{"compound": "4H-Ge", "space_group": "P6₃/mmc", "method": "PET-MAD-S 1.6+D3(BJ) (machine-learned potential)", "unit cell volume (8 atoms) [Å³]": 181.4}
{"compound": "Ga₂Se₃", "space_group": "P6₁", "method": "r2SCAN", "unit cell volume (30 atoms) [Å³]": 760.0, "volume per atom [Å³]": 25.33}
{"compound": "K₂CuAlP₂", "space_group": "Ibam", "method": "r2SCAN", "unit cell volume [Å³]": 521.0, "number of formula units Z": 4}
{"compound": "CsWF₇", "space_group": "Pa3̄", "method": "r2SCAN", "unit cell volume (72 atoms) [Å³]": 1203}
{"compound": "AuAg", "space_group": "Pm3̄m", "method": "PET-OMat-S (machine-learned potential)", "unit cell volume [Å³]": 35.93, "number of formula units Z": 1}
{"compound": "Ba4N2FBr", "space_group": "R-3m", "method": "r²SCAN+SOC", "unit cell volume (hexagonal axes) [Å³]": 624.2, "number of atoms in the cell": 24, "volume per atom [Å³]": 26.01}
{"compound": "ScZrRu2", "space_group": "I4/mmm", "method": "HSE06", "unit cell volume [Å³]": 132.7, "number of atoms in the cell": 8}
{"compound": "KIn₂Cl₃", "space_group": "Immm", "method": "PBE", "unit cell volume (12 atoms) [Å³]": 400.1}
{"compound": "Y₂ScCu", "space_group": "P4mm", "method": "r2SCAN", "unit cell volume (Z = 1) [Å³]": 99.99}
{"compound": "Ti₃AlP₄", "space_group": "P3̄m1", "method": "r²SCAN+rVV10", "unit cell volume (Z = 1) [Å³]": 125.8}
{"compound": "Sr₂Bi₃RuO₁₂", "space_group": "C2/m", "method": "r2SCAN", "unit cell volume (Z = 4) [Å³]": 1115}
{"compound": "SiBrCl2", "space_group": "P21/c", "method": "rev-vdW-DF2", "unit cell volume [Å³]": 495.5, "number of formula units Z": 4, "volume per atom [Å³]": 30.97}
{"compound": "LaPtZn", "space_group": "P6̄m2", "method": "rev-vdW-DF2", "unit cell volume (3 atoms) [Å³]": 67.80}
{"compound": "Ba₄Tb₈Rh₁₂Ir₁₁", "space_group": "P2/m", "method": "r2SCAN", "unit cell volume [Å³]": 670.2, "number of formula units Z": 1}
{"compound": "Cs₂Y₂Hg₂Se₅S", "space_group": "Amm2", "method": "r2SCAN", "unit cell volume (24 atoms) [Å³]": 752.0}
{"compound": "CaTaO₃", "space_group": "Pm3̄m", "method": "PBEsol", "unit cell volume (Z = 1) [Å³]": 63.44}